Computed values

AuSiP in R3m, No. 160 was studied in r2SCAN meta-GGA, where its cell volume (hexagonal axes, 9 atoms) equals 182.9 Å³.

Ba2Pd3Bi3 in Immm, No. 71 was studied in PET-OMat-S (machine-learned potential), where its unit cell volume equals 941.5 Å³ and its number of formula units Z equals 4.

MgTiIrAl in F-43m, No. 216 was studied in PET-OMat-S (machine-learned potential), where its volume of the unit cell equals 244.4 Å³, its number of atoms in the cell equals 16 and its volume per atom equals 15.28 Å³.

Na2(ClO4)2·H2O in C2/c, No. 15 was studied in r2SCAN+rVV10, where its cell volume (Z = 4) equals 714.0 Å³ and its volume per atom equals 11.90 Å³.

Within DFT (PBE), rhombohedral elemental bismuth in R-3m, No. 166 is found to have a cell volume V (hexagonal axes, 6 atoms) of 220.3 Å³ and a volume per atom of 36.72 Å³.

Be2Sn2P3Sb in C2, No. 5 was studied in PET-OMat-S (machine-learned potential), where its cell volume V (16 atoms) equals 352.0 Å³.

NdSb in P4/mmm was studied in r2SCAN+rVV10, where its unit-cell volume (Z = 1) equals 57.10 Å³.

Within MACE-MPA-0 (machine-learned potential), Ru2Pt7 in P-31m, No. 162 is found to have a volume of the unit cell (Z = 1) of 136.7 Å³.